Computed values

formula	space group	method	difference between the direct and fundamental band gaps (HSE06+SOC) [eV]	E<sub>g</sub>(HSE06) − E<sub>g</sub>(HSE06+SOC) [eV]
BiBaNa	#189	HSE06 with spin-orbit coupling	0.00	0.45
AgBr	#164	HSE06 with spin-orbit coupling	0.00	0.08
PtGeS	Pca21	HSE06 with spin-orbit coupling	0.54	-0.01
Bi<sub>2</sub>SrTe<sub>4</sub>	#166	HSE06 with spin-orbit coupling	0.00	1.01
ThLaTe<sub>2</sub>Cl<sub>3</sub>	#63	HSE06 with spin-orbit coupling	0.00	0.33
NaCl-type CdS	-	HSE06 with spin-orbit coupling	1.60	0.01
K<sub>2</sub>SiP<sub>2</sub>	#72	HSE06 with spin-orbit coupling	0.57	0.00
Ag<sub>3</sub>Cs<sub>3</sub>P<sub>2</sub>	#166	HSE06 with spin-orbit coupling	0.00	0.01
KNbS2	P63/mmc	HSE06 with spin-orbit coupling	0.22	0.00
Cu<sub>2</sub>SiSe<sub>3</sub>	#44	HSE06 with spin-orbit coupling	0.05	0.02
AgSb<sub>2</sub>Se<sub>3</sub>Cl	#11	HSE06 with spin-orbit coupling	0.12	0.07